Crystal  Space group  Functional  Result
NaErSi2O6  C2/c, #15  r2SCAN meta-GGA  hole effective mass at 8° from [10−1] 1.8 m0; m*_h,b 2.3 m0; hole effective mass at 27° from [101] 7.2 m0
Tl2BiInBr6  R3, #146  r2SCAN+rVV10  valence-band hole effective mass within the ab plane 0.63 m0; m_h* along c 0.89 m0
CsRb2Bi2Br9  P-3m1, #164  r2SCAN+rVV10  valence-band hole effective mass within the ab plane 2.5 m0; m_h* along c 0.56 m0
TiF4  C2/c, #15  r2SCAN+rVV10  hole effective mass at 4° from [10−1] 3.3 m0; m*_h,b 3.5 m0; hole effective mass at 24° from the normal to the ab plane 39 m0
NaAlSi3O8  Pc, #7  r2SCAN meta-GGA  m*_h,b 7.2 m0; hole eff. mass (9° from bc-plane normal) 9.8 m0; m_h* (9° from c) 14 m0
C9H9N5O3  Cc, #9  r2SCAN+rVV10  hole effective mass along [10−1] 3.5 m0; hole effective mass at 5° from [101] 21 m0
SrV4O8  C2/m  r2SCAN+U  hole effective mass along the a axis 0.92 m0; m*_h,b 3.2 m0; effective hole mass along the ab-plane normal 28 m0
In2GeSe4  C2/m, #12  r2SCAN+rVV10  hole mass 7° off the a-axis 0.23 m0; m*_h,b 0.23 m0; hole effective mass at 7° from the normal to the ab plane 1.9 m0
K5InO4  Pmmn, #59  r2SCAN meta-GGA  m_h* along c 12 m0; m*_h,b 18 m0; hole effective mass along the a axis 19 m0
C26H38N2  P-1, #2  r2SCAN+rVV10  hole effective mass at 17° from [1−11] 26 m0; hole effective mass at 29° from [10−1] 34 m0
C8H8CuN14O4  P2_1/c, #14  r2SCAN+rVV10  m*_h,b 23 m0
ZnRhF6  P-31c, #163  r2SCAN meta-GGA  valence-band hole effective mass within the ab plane 15 m0